We ran DFT-r2SCAN on Pb3Cd3(BO3)4 (P63/m) and found that its electron mass (in the ab plane) is 1.6 m_e and its electron mass (along c) is 0.88 m_e.

When a nanosheet of tantalum telluride Ta2Te3 (C2/m) (2 ML) is calculated with r2SCAN+D3(BJ), the cleavage energy is 0.46 J/m².